According to SevenNet-0 (machine-learned potential), cubic LaPd₅ (#216) has a unit-cell volume (Z = 4) of 441.9 Å³ and a volume per atom of 18.41 Å³.
At the r2SCAN+D4 level, ZrAs3 (P21/m) shows a volume of the unit cell of 1600 Å³, a number of formula units Z of 20 and a volume per atom of 20.00 Å³.
According to r2SCAN+rVV10, hexagonal In₂Ta₃Se₆ (#187) has a conventional cell volume (11 atoms) of 247.8 Å³ and a volume per atom of 22.53 Å³.
At the r²SCAN level, monoclinic In₂CuGa₃O₆ (#12) shows a volume of the conventional unit cell of 291.1 Å³ and a number of atoms in the cell of 24.
According to rev-vdW-DF2, monoclinic La₄SiGeBr₄ (#10) has a cell volume of 330.9 Å³, a number of formula units Z of 1 and a volume per atom of 33.09 Å³.
According to r²SCAN, orthorhombic LiAl(CN₂)₂ (#60) has a unit-cell volume of 316.2 Å³, a number of atoms in the cell of 32 and a volume per atom of 9.880 Å³.
According to r2SCAN+rVV10, hexagonal TaSCl (#186) has a unit cell volume of 115.1 Å³ and a number of formula units Z of 2.
According to GGA-PBE, cubic YbB₆ (#221) has a cell volume V of 70.00 Å³ and a number of atoms in the cell of 7.
At the GGA-PBEsol level, orthorhombic ordered Zr₀.₅Ti₀.₅S₂ (#74) shows a cell volume (24 atoms) of 495.6 Å³.
At the r²SCAN level, tetragonal Sr₂ZnMoO₆ (#87) shows a volume of the conventional unit cell of 248.1 Å³ and a number of atoms in the cell of 20.
According to rSCAN, CaLaNi (I4mm) has a unit cell volume of 166.4 Å³ and a number of formula units Z of 2.
According to r²SCAN, NaLa(O2)2 (Pc) has a unit cell volume (24 atoms) of 313.7 Å³.